DFT results

Crystal  Symmetry  Method  Result
Bi1 Ce1 Se4 Tl2  P2/m  r2SCAN+rVV10  conventional cell volume (Z = 1) 242.2 Å³
Bi1 Ga1 Ni2  Pmn2$_1$  SevenNet-l3i5 (machine-learned potential)  conventional cell volume (Z = 2) 128.8 Å³
Ir1 Rh5 Sn8  P-1  r2SCAN meta-GGA  conventional cell volume (Z = 1) 280.2 Å³
zinc-blende MnO  -  DFT (PBEsol)  conventional cell volume (8 atoms) 104.8 Å³
As1 Ba1 Mg2 P1  P3m1  vdW-DF3-opt1  conventional cell volume 128.0 Å³; number of atoms in the cell 5
Ba1 Bi1 Li1  P-6m2  r2SCAN meta-GGA  conventional cell volume (3 atoms) 102.1 Å³
SrWF6  P312  DFT-LDA  conventional cell volume 122.9 Å³; number of formula units Z 1
Ce1 Cu2 Se4 Tl2  C2/m  HSE06 hybrid DFT  conventional cell volume 459.7 Å³; number of formula units Z 2
Al4P2AsSb  Cm  r2SCAN meta-GGA  conventional cell volume 370.5 Å³; number of atoms in the cell 16; volume per atom 23.15 Å³
wurtzite HgTe  -  RPBE  conventional cell volume (4 atoms) 154.1 Å³
Au2 La3 Si4  C2/m  HSE06 hybrid DFT  conventional cell volume (Z = 2) 408.2 Å³; volume per atom 22.68 Å³
As1 Cu4 Te3  Fmm2  r2SCAN meta-GGA  conventional cell volume 1432 Å³; number of atoms in the cell 64
Ba3 Bi1 Na1 O6  R-3c  r2SCAN meta-GGA  conventional cell volume (hexagonal axes, Z = 6) 1142 Å³
Cd2 Pb1 Rb2 Se4  C2/m  r2SCAN+rVV10  conventional cell volume 552.5 Å³; number of atoms in the cell 18
Lu2 O2 S1  P6$_3$/mmc  PET-OMat-S+D3(BJ) (machine-learned potential)  conventional cell volume (Z = 2) 150.5 Å³
zinc-blende CdTe  F-43m  PW91  conventional cell volume (8 atoms) 290.1 Å³
Nb1 Ru1  P4/mmm  r2SCAN meta-GGA  conventional cell volume 31.62 Å³; number of atoms in the cell 2; volume per atom 15.81 Å³
Ca1 In2 S4  I422  MS2  conventional cell volume 341.0 Å³; number of atoms in the cell 14
rhombohedral graphite (C)  -  DFT-LDA  conventional cell volume (hexagonal axes) 51.86 Å³; number of atoms in the cell 6; volume per atom 8.644 Å³
Be1 F4 K2  I-42m  DFT (PBEsol)  conventional cell volume 251.5 Å³; number of formula units Z 2
Ge4P5N3  R3  optB88-vdW  conventional cell volume (hexagonal axes, Z = 3) 558.1 Å³
Al1 I4 Li1  I-4  TM  conventional cell volume (12 atoms) 452.9 Å³
AgCd2InSe4  I-42m  PET-OMAD-S (machine-learned potential)  conventional cell volume (Z = 2) 443.5 Å³
Al2 Mo1 W1  C2/m  rSCAN  conventional cell volume 121.2 Å³; number of formula units Z 2
Cl1 Rh1 Se3 Si1  P3m1  r2SCAN+rVV10  conventional cell volume 127.9 Å³; number of formula units Z 1
LaPt5As  P4/mmm  DFT (PBE)  conventional cell volume 128.3 Å³; number of atoms in the cell 7; volume per atom 18.33 Å³
Hg4 S1 Se1 Te2  P3m1  r2SCAN meta-GGA  conventional cell volume 252.6 Å³; number of formula units Z 1
SrCaFe2O4  P4/mmm  r2SCAN+U+rVV10  conventional cell volume (8 atoms) 103.7 Å³
CsInMo2O8  P-3m1  DFT (PBEsol)  conventional cell volume 240.3 Å³; number of atoms in the cell 12
HfNi3  Pmmn  DFT (PBEsol)  conventional cell volume 100.4 Å³; number of formula units Z 2; volume per atom 12.55 Å³
Au1 Ba2 Pb2 Y1  P-4m2  DFT (PBE)  conventional cell volume (6 atoms) 209.5 Å³
InBAl2N4  Cm  vdW-DF2  conventional cell volume (16 atoms) 180.3 Å³